DFT results

| Formula | Symmetry | Theory | Volume of the unit cell (40 atoms) [Å³] |
|---|---|---|---|
| Gd6PdZn3 | Immm | r²SCAN | 1030 |